Computed values

With SCAN, we obtain for GeLi3Mg4 (space group No. 166) (keeping the Mg4Ag3Ge lattice) a N(E) within ~0.2 eV of E_F of 0.320 states/eV per atom.